Simulation summary

Calculations on tetragonal Sc$_2$InAl$_2$N$_5$ (I4mm) with MS1 yield a cell volume V of 214.4 Å³ and a number of formula units Z of 2.

With MACE-MPA-0 (machine-learned potential), we obtain for monoclinic Ca$_2$Pd$_3$RhGe$_2$P$_2$ (C2) a cell volume V (20 atoms) of 355.3 Å³.

With r2SCAN meta-GGA, we obtain for K3PdAu5 (P-3m1) a cell volume V (Z = 2) of 396.5 Å³ and a volume per atom of 22.03 Å³.

With rev-vdW-DF2, we obtain for rhombohedral Na$_3$Sn$_2$ClF$_6$ (R$\bar{3}$c) a cell volume V (hexagonal axes) of 1244 Å³, a number of atoms in the cell of 72 and a volume per atom of 17.28 Å³.

With r2SCAN meta-GGA, we obtain for RbKAu2Te2 (Pmma) a cell volume V of 428.3 Å³ and a number of atoms in the cell of 12.

With RPBE, we obtain for Ba2YInSe5 (Cmc21) a cell volume V (36 atoms) of 1166 Å³.

With DFT (PBEsol), we obtain for monoclinic ScZrP$_2$ (C2/m) a cell volume V of 143.5 Å³, a number of formula units Z of 2 and a volume per atom of 17.93 Å³.

Calculations on hexagonal TaSi$_2$ with PET-OMAD-S (machine-learned potential) yield a cell volume V of 128.8 Å³ and a number of formula units Z of 3.

With r2SCAN+D3(BJ), we obtain for triclinic C$_{14}$H$_{14}$N$_4$O$_6$ (P$\bar{1}$) a cell volume V of 329.4 Å³ and a number of formula units Z of 1.

With SG4, we obtain for tetragonal ZrNb$_2$Al$_4$ (I4/mmm) a cell volume V (Z = 2) of 242.2 Å³.

Calculations on rhombohedral Ba$_4$CaTe$_5$ (R$\bar{3}$m) with r2SCAN+rVV10 yield a cell volume V (hexagonal axes) of 1224 Å³, a number of formula units Z of 3 and a volume per atom of 40.79 Å³.

With DFT (PBEsol), we obtain for rhombohedral CaCN$_2$ (R$\bar{3}$m) a cell volume V (hexagonal axes) of 170.8 Å³ and a number of formula units Z of 3.

Calculations on rhombohedral Nb$_3$Mo$_3$PbGe (R3) with HSE06 hybrid DFT yield a cell volume V (hexagonal axes) of 402.1 Å³, a number of atoms in the cell of 24 and a volume per atom of 16.75 Å³.

Calculations on C2As2F12N2Te4 (P21/c) with rVV10 yield a cell volume V of 812.5 Å³, a number of formula units Z of 2 and a volume per atom of 18.47 Å³.

Calculations on tetragonal LaScGe (I4/mmm) with PET-OMAD-S (machine-learned potential) yield a cell volume V of 297.4 Å³, a number of formula units Z of 4 and a volume per atom of 24.78 Å³.

With r2SCAN+rVV10, we obtain for MoBr3 (Pmmn) a cell volume V (16 atoms) of 458.9 Å³.